trigonal HfYPO2 [P3m1]; PBE; total magnetic moment 0.00 μB/formula unit
orthorhombic Ag3PS4 (silver thiophosphate) [Pmn2_1]; r2SCAN; magnetic moment per formula unit 0.00 μB
BOF [I41]; r2SCAN0; net moment per formula unit 0.00 μB
tetragonal Co6TaZrSc4 [I4/mmm]; PBEsol+SOC (remark: another spin order may be lower); magnetic moment per formula unit 2.87 μB
monoclinic CuAg3TeS [P2_1/m]; HSE06+D3; magnetic moment 0.00 μB/formula unit
MgCdF4 [Cmc21]; r2SCAN; total spin moment 0.00 μB/formula unit
orthorhombic BaTa2O6 (barium metatantalate) [Pbam]; HSE06; magnetic moment 0.00 μB per formula unit
monoclinic NiPb2TeO6 [C2/m]; HSE06; total spin moment 0.00 μB/formula unit
hexagonal AgYbGe [P-62m]; BEEF-vdW; net moment per formula unit 0.00 μB
FePd2O6 [P-31m]; r2SCAN+rVV10 (remark: doubtful; other calculations of this phase find no net moment); total spin moment per formula unit 4.00 μB
BaOs2Si2 [Fddd]; r2SCAN; total magnetic moment per formula unit 0.00 μB
cubic OsSi (osmium monosilicide) [F-43m]; HSE06+D3; magnetic moment 0.00 μB per formula unit
rhombohedral titanium trifluoride; r2SCAN; magnetic moment per formula unit 1.0 μB
rhombohedral FeBiLaScO6 [R3]; mBJ (remark: another spin order may be lower); net moment 5.0 μB/formula unit
hexagonal Ti3SiN2 [P6_3/mmc]; r2SCAN; magnetic moment per formula unit 0.00 μB
orthorhombic Al6NiFe2Mn3 [Cmmm]; HSE06 (remark: doubtful: it relaxed to a cell whose proportions differ from the given one's by over 8%; another spin order may be lower); total magnetic moment 16.55 μB per formula unit
monoclinic FeCoNiCuSr2N4 [P2]; r2SCAN; net magnetic moment 1.01 μB per formula unit
monoclinic MnPb2B2O6 [P2_1/c]; PBE+U; total magnetic moment 0.00 μB/formula unit
Fe3Pt2Ni [P4/mmm]; PBEsol (remark: another spin order may be lower); magnetic moment 9.68 μB/formula unit
tetragonal GaCuOS [P4/nmm]; r2SCAN; net magnetic moment 0.00 μB/formula unit
tetragonal SnRa2O4 [I4/mmm]; r2SCANh; M_tot 0.00 μB per formula unit
LuCuOSe [P4/nmm]; HSE06; total spin moment 0.00 μB/formula unit
monoclinic Pr4C2Br5 [C2/m]; r2SCAN+rVV10 (remark: 4f moments left out); net moment 0.00 μB/formula unit
tetragonal OsNdSi [P4/nmm]; r2SCAN+rVV10 (remark: 4f moments left out); magnetic moment per formula unit 0.00 μB
PtBiSb [P213]; r2SCAN; total spin moment 0.00 μB/formula unit
orthorhombic NiCo [Pnma]; r2SCAN; magnetic moment 2.59 μB per formula unit
monoclinic Au7Rb2As4 [C2]; r2SCAN; net magnetic moment 0.00 μB per formula unit
tetragonal OsTaBi2O8 [I-4]; PBE (remark: another spin order may be lower); net magnetic moment 0.91 μB/formula unit
monoclinic Ag3IO6 [C2/m]; r2SCAN; total spin moment per formula unit 0.00 μB
PuIn [P4/mmm]; BLYP (remark: other calculations of this phase find no net moment); total spin moment 5.58 μB per formula unit
orthorhombic Fe3Mo [Cmcm]; r2SCAN (remark: doubtful; another spin order may be lower); total spin moment 5.99 μB/formula unit
rhombohedral Pu7SiCl12 [R-3]; r2SCAN+U; M_tot 40.0 μB per formula unit